| Formula | Symmetry | Case | measured | Method | Computed optical gap E<sub>opt</sub> [eV] |
|---|---|---|---|---|---|
| manganese phosphorus triselenide (MnPSe<sub>3</sub>) | R-3 | r2SCAN+rVV10 optimized structure | optical gap = 2.5 eV | r²SCAN+rVV10 with independent particles and HSE06's gap, where absorption reaches 1 per μm | 2.46 |